First-principles data

1. Ag₉In₄ with 7 of 36 Ag atoms replaced by Pt and 3 of 16 In atoms by Sb: r2SCAN meta-GGA (remark: it fails the test of stability) relative formation volume -6.87 %, enthalpy of formation -0.144 eV/atom, signed distance to the convex hull of competing phases (negative if stable) 0.10 eV/atom
2. Na₃Eu(CO₃)₃ (space group Ama2): r2SCAN meta-GGA lattice vibrational entropy at 50 K 24 J/(mol K), lattice vibrational entropy at 100 K 93 J/(mol K), lattice vibrational entropy at 200 K 222 J/(mol K), lattice vibrational entropy at 298 K 320 J/(mol K), lattice vibrational entropy at 600 K 531 J/(mol K), lattice vibrational entropy at 1000 K 714 J/(mol K)
3. Cs3In2PuBr9 (space group C2/m): r2SCAN+U energy above the convex hull 52 meV per atom, electronic density of states at the Fermi level N(E_F) 0.19 per eV per atom, unrenormalised electronic heat capacity coefficient 6.8 mJ/(mol K²), mass density 4.40 g/cm³, D(E_F) with spin-orbit interaction 0.19 per eV per atom
4. V6MnFe5 (space group Immm): r2SCAN meta-GGA energy above the convex hull 43 meV per atom, atomisation energy per atom 4.63 eV/atom, electronic density of states at the Fermi level N(E_F) 0.64 per eV per atom, unrenormalised electronic heat capacity coefficient 18.2 mJ/(mol K²), mass density 6.87 g/cm³
5. Bi₂GeO₅ (space group Cm): r2SCAN meta-GGA C_V,m at 50 K 43.2 J/(mol K), C_V,m at 100 K 79.2 J/(mol K), C_V,m at 200 K 129.6 J/(mol K), C_V,m at 298 K 157.6 J/(mol K), C_V,m at 600 K 186.4 J/(mol K), C_V,m at 1000 K 194.4 J/(mol K)
6. Ba₂MgMoO₆ (space group Fm-3m): r2SCAN, harmonic upper-to-lower edge frequency ratio of the lowest phonon band gap (r2SCAN, 1 if no gap) 1.03, zero-point energy E_ZP from r2SCAN phonons 59.9 meV per atom, vibrational contribution to the entropy at 298 K using the r²SCAN functional 216 J/(mol K)
7. Zr₂NiIn₅ (space group P4₂/mnm): r2SCAN meta-GGA energy above the convex hull 0.0 meV per atom, atomisation energy per atom 3.90 eV/atom, electronic density of states at the Fermi level N(E_F) 0.36 per eV per atom, unrenormalised electronic heat capacity coefficient 6.72 mJ/(mol K²), mass density 7.90 g/cm³
8. Ta2NiTe5 (space group Cmcm): r2SCAN+rVV10 energy above the convex hull 0.0 meV per atom, atomisation energy per atom 4.67 eV/atom, electronic density of states at the Fermi level N(E_F) 0.22 per eV per atom, unrenormalised electronic heat capacity coefficient 4.08 mJ/(mol K²), mass density 8.18 g/cm³, formation enthalpy with spin-orbit coupling -0.400 eV/atom
9. Bi2SbSe3 (space group P-3m1): r2SCAN+rVV10 C_V,m at 50 K 79.2 J/(mol K), C_V,m at 100 K 123.0 J/(mol K), C_V,m at 200 K 142.2 J/(mol K), C_V,m at 298 K 146.4 J/(mol K), C_V,m at 600 K 148.8 J/(mol K), C_V,m at 1000 K 149.4 J/(mol K)
10. V₂MoMn (space group Fm-3m): r2SCAN meta-GGA energy above the convex hull 27 meV per atom, atomisation energy per atom 4.70 eV/atom, electronic density of states at the Fermi level N(E_F) 0.48 per eV per atom, unrenormalised electronic heat capacity coefficient 4.48 mJ/(mol K²), mass density 7.68 g/cm³
11. Mg2La2Pd (space group I4/mmm): PBEsol+DMFT electronic specific heat coefficient 9.205 mJ/(mol K²)
12. Cu₁₅AuAl₄ (space group P4/mmm): r2SCAN meta-GGA energy above the convex hull 15 meV per atom, atomisation energy per atom 3.97 eV/atom, electronic density of states at the Fermi level N(E_F) 0.32 per eV per atom, unrenormalised electronic heat capacity coefficient 15.2 mJ/(mol K²), mass density 8.51 g/cm³, formation enthalpy with spin-orbit coupling -0.158 eV/atom